First-principles data

When TiAl3-type Pt3V is calculated with PBEsol, the unit-cell volume (Z = 2) is 115.3 Å³.
When Al2Nb [Cmmm, #65] is calculated with r2SCAN, the unit-cell volume is 193.2 Å³, the number of formula units Z is 4 and the volume per atom is 16.10 Å³.
We ran r2SCAN on SrGa2O4 [P63] and found that its unit-cell volume is 612.4 Å³, its number of formula units Z is 6 and its volume per atom is 14.58 Å³.
When Mo4S5Se3 [P3m1, #156] is calculated with GFN1-xTB (tight binding) (remark: doubtful: it relaxed to a cell whose proportions differ from the given one's by over 8%), the unit-cell volume is 224.8 Å³ and the number of formula units Z is 1.
When GdIn3 [Pm-3m, #221] is calculated with vdW-DF2, the unit-cell volume is 114.4 Å³ and the number of atoms in the cell is 4.
When InMg2Pt2Zn [P-4m2, #115] is calculated with r2SCAN, the unit-cell volume is 118.7 Å³, the number of atoms in the cell is 6 and the volume per atom is 19.78 Å³.
We ran LDA on NiSi2Zr [P4mm, #99] and found that its unit-cell volume (4 atoms) is 57.45 Å³.
We ran r2SCAN on Ge2LiN3 [Cmc21, #36] and found that its unit-cell volume (24 atoms) is 265.4 Å³.
We ran r2SCAN on BGa2N4Sc [R3m, #160] and found that its unit-cell volume (hexagonal axes, 24 atoms) is 259.9 Å³.
When CuZn2GaSe4 [P-42c] is calculated with r²SCAN+rVV10, the unit-cell volume (16 atoms) is 351.2 Å³.
When AgAl6Ni3Pt2 [Amm2, #38] is calculated with PBEsol, the unit-cell volume is 319.8 Å³ and the number of atoms in the cell is 24.
When C2CaCu2 [Fddd, #70] is calculated with r²SCAN+SOC, the unit-cell volume is 494.7 Å³ and the number of formula units Z is 8.
When RhTi [Pmma, #51] is calculated with PBEsol, the unit-cell volume (12 atoms) is 173.2 Å³ and the volume per atom is 14.43 Å³.
When Ba2IMnO3 [P4/nmm, #129] is calculated with r²SCAN+rVV10, the unit-cell volume (Z = 2) is 282.9 Å³.
When ordered Mg0.75Zn0.25O [Pm, #6] is calculated with r2SCAN, the unit-cell volume (8 atoms) is 94.43 Å³.
We ran PBEsol on CoGa2 [P4/mmm, #123] and found that its unit-cell volume is 43.50 Å³ and its number of formula units Z is 1.